DFT results

| compound | space group | case | theory | remark | result | experimental value |
|---|---|---|---|---|---|---|
| Hg4Cd2Se3S3 | #1 | (010) in-plane biaxial strain of +2% | DFT-r2SCAN | - | strain energy per atom 5.063 meV/atom; average in-plane stress (σ_xx + σ_yy)/2 (tensile > 0) 1.524 GPa | - |
| PtYLa | #129 | - | DFT-r2SCAN | - | unscreened Drude plasma energy 4.17 eV; smallest eigenvalue of the unscreened plasma frequency tensor 3.61 eV; ħω of the lowest plasmon 12.24 eV; plasmonic quality factor −ε_1/ε_2 at 633 nm 0.20; α_s (opaque sample) 45 %; light transmittance τ_v of a 10 nm layer 32 % | - |
| ZrLu3 | #221 | - | DFT-HSE06 | doubtful | average band velocity magnitude at E_F 2.142 10⁵ m/s | - |
| BaVOF5 | Pbcm | - | DFT-r2SCAN | - | pressure derivative of the band gap -29.8 meV/GPa; calculated bandgap volume deformation potential α_V 0.96 eV; calculated direct-gap volume deformation potential a_V 0.96 eV; bulk modulus under hydrostatic loading 32.1 GPa | - |
| CsTbCdSe3 | Cmcm | - | r2SCAN+rVV10 | - | Bader volume averaged over Cs sites 37.9 Å^3; Bader volume averaged over Tb sites 17.0 Å^3; Bader volume averaged over Cd sites 19.9 Å^3; Bader volume averaged over Se sites 37.3 Å^3 | - |
| TbDyCl3 | C2/m | - | r2SCAN+rVV10 | - | effective electron mass in the b direction 0.87 m_0; electron effective mass at 8° from the c axis 1.4 m_0; m_n* at 8° to the bc-plane normal 5.5 m_0 | - |
| MnNaRb2O4 | #11 | - | r2SCAN with spin–orbit coupling | - | magnetic polarization J (spin only) 0.17 T | - |
| Bi2CdMgBa | #156 | - | DFT-HSE06 | - | calculated VBM–CBM gap 0.25 eV | - |
| In3MgCa3 | #12 | - | DFT-r2SCAN | - | EFG tensor eigenvalue V_zz for Mg 0.75 ×10²¹ V/m²; magnesium electric field gradient (EFG) asymmetry parameter 0.89; magnitude of the Mg quadrupole coupling constant 3.59 MHz; max. NQR freq. (Mg) 0.967 MHz | - |
| HT-clinoenstatite magnesium metasilicate | - | electrons | r2SCAN with spin–orbit coupling | - | thermoelectric power at 600 K and a carrier density of 1e+18 cm⁻³ -479 μV/K; thermoelectric power at 600 K and a carrier density of 1e+19 cm⁻³ -284 μV/K; thermoelectric power at 600 K and a carrier density of 1e+20 cm⁻³ -114 μV/K | - |
| AuV | #129 | in the unit cell of TiAu | HISS | doubtful: the cell isn't fully relaxed | magnetic moment 1.31 μB/atom | - |
| NiTa | #63 | - | DFT-PBEsol | - | average volume per atom 14.1 Å3/atom | - |
| CdMg2K3F9 | #164 | - | DFT-r2SCAN | - | calculated minimum vertical gap between the valence and conduction bands 6.38 eV | - |
| Ti3Mn3Te2O16 | #8 | - | r2SCAN+U shifted to the HSE06 gap | - | static index of refraction (electronic only) 2.14; ε_inf 4.56; optical constant n at 589 nm 2.23; long-wavelength birefringence 0.203; birefringence Δn at 589 nm 0.220; energy at which direct absorption first reaches 1 per micrometre 1.78 eV | - |
| Pd5Cu2Al | Pbam | - | DFT-r2SCAN | - | N(E_F) 0.25 per eV per atom | - |
| OsTiP | #189 | - | PBEsol with spin–orbit coupling | - | dimensionless electron–phonon coupling (EPC) strength λ 1.21; relative contribution of the three lowest phonon branches to λ 50 %; superconducting transition temperature 12 K; anisotropic T_c 13 K; T_c^McMillan 12 K; Allen–Dynes T_c 13 K | superconducting temperature = 1.2 K (C22 (Fe2P type)) |
| rocksalt yttrium(III) nitride | #225 | - | DFT-r2SCAN | - | mean vibrational wavenumber of the Y sublattice 187 cm⁻¹; mean vibrational wavenumber of the N sublattice 405 cm⁻¹ | - |
| UEr3Cs3S8 | #166 | - | r2SCAN+rVV10 shifted to the HSE06 gap | 4f levels left out | calculated offset of the absorption onset above the band gap 0.01 eV; energy at which direct absorption first reaches 10 per micrometre 4.67 eV; direct absorption coefficient at 589 nm 0.00 per μm; ideal solar cell efficiency η (thickness L = 0.5 μm, direct absorption) 5.5 % | - |
| C10H8CdCl2N2 | Pban | - | r2SCAN+rVV10 | - | calculated direct-gap volume deformation potential a_V 1.36 eV; bulk modulus under hydrostatic loading 20.3 GPa | - |
| GaZnKF6 | #74 | - | DFT-r2SCAN | - | average partial charge on potassium by Bader partitioning 0.94 e; average partial charge on zinc by Bader partitioning 1.53 e; average partial charge on gallium by Bader partitioning 2.21 e; average partial charge on fluorine by Bader partitioning -0.78 e | - |
| Pt4ScLa2Ge3 | #115 | - | DFT-r2SCAN | - | worst-axis ρ_0λ 25.8 ×10⁻¹⁶ Ω m² | - |
| a-Hf0.52Nb0.23Al0.14La0.11O1.99 | - | - | r2SCAN+rVV10 | a learned potential made the glass | Cahill-Pohl minimum thermal conductivity at 300 K 0.92 W/(m·K); Cahill–Pohl κ_min(T → ∞) 1.0 W/(m·K); longitudinal acoustic (LA) sound velocity v_LA 4.97 km s⁻¹; v_T 2.54 km s⁻¹ | - |
| Ir3Sr2O8 | #12 | - | DFT-r2SCAN | - | magnetic moment 0.00 μB/atom | - |
| sodium zinc arsenate | #82 | - | DFT-r2SCAN | - | average electron effective mass 0.45 m_0 | - |